Compound; Symmetry; System; Theory; Remark; Specific surface energy [J m⁻²]
NbIBr2Cl; Immm; (031) facet; r2SCAN+rVV10; -; 0.13
MgGeV2O8; P1; (001) facet; r2SCAN; may be polar; 0.72
La2IrCu3; R-3m; (10-17) facet; r2SCAN; -; 0.93
YWN2; Pnma; (011) surface; r2SCAN; -; 2.03
GaTh2N2; P4/nmm; (001) facet; LDA; -; 0.89
FePd; P4/nmm; (102) surface; r2SCAN; -; 1.75
HfSnS3; P21/c; (110) surface; r2SCAN+rVV10; -; 0.42
Ba5Ta4O15; P-3m1; (0001) surface; r2SCAN+rVV10; -; 0.88